Computed values

C28H38Cl2Cu2N2P2PtS2 [P-1, no. 2] | r2SCAN+rVV10 | elastic constant (C11): 18.0 GPa | elastic constant (C12): 9.5 GPa | elastic constant (C13): 6.4 GPa | elastic constant (C22): 21.7 GPa | elastic constant (C23): 10.1 GPa | elastic constant (C33): 17.1 GPa
Ti3WC4 [R-3m, no. 166] | r²SCAN | elastic constant (C11): 586 GPa | elastic constant (C12): 138 GPa | elastic constant (C13): 158 GPa | elastic constant (C33): 553 GPa | elastic constant (C44): 220 GPa | elastic constant (C14): -19.4 GPa